DFT results

Task: estimate the HSE06 result for Ag6MoBr12 (R-3).
Answer: theoretical band gap 0.00 eV

Task: estimate the r²SCAN result for a random alloy of HfMnAl (P63/mmc).
Answer: mean sizes of spin moments in atomic spheres (Hf) 0.18 μB and mean sizes of spin moments in atomic spheres (Mn) 3.14 μB

Q: What does r²SCAN give for La2RhIr4Ge3 (P-4m2)?
A: The electrons per atom (filled shells, La 5d) is 2.1, the band centre from the Fermi level (filled shells, La 5d) is -2.92 eV, the electrons per atom (filled shells, La 4f) is 0.2, the band centre from the Fermi level (filled shells, La 4f) is -2.14 eV, the electrons per atom (filled shells, Rh 4d) is 8.2 and the band centre from the Fermi level (filled shells, Rh 4d) is -2.92 eV.

Task: estimate the revTPSS result for MnCoCdSi (P4mm).
Answer: density of states within about 0.2 eV of the Fermi level 0.380 states/eV per atom, mean Fermi velocity 4.346 10⁵ m/s, spin polarisation near the Fermi level -2.40 % and largest spin moment on one atom 2.514 μB

Task: estimate the HSE06 result for C10H8N4O2 (P21/c).
Answer: theoretical least direct gap 2.32 eV and theoretical band gap with spin-orbit coupling 2.29 eV

Task: estimate the r2SCAN+rVV10 result for RaN (C2/m).
Answer: electrons per atom (filled shells, N 2p) 4.2 and band centre from the valence band top (filled shells, N 2p) -2.44 eV

Task: estimate the r²SCAN result for silicon carbide (P-3m1).
Answer: formation energy -0.17 eV per atom
Experimentally, SiC (β, cubic, F-43m) has a formation enthalpy of -65.3 kJ/mol (298 K).

Q: What does HSE06 give for substitutional chromium on the tin site (Cr_Sn) in ordered MgSnAs1.5P0.5 (C2)?
A: The transition level above valence band (0/-1) is 0.83 eV and the transition level below conduction band (0/-1) is 0.65 eV.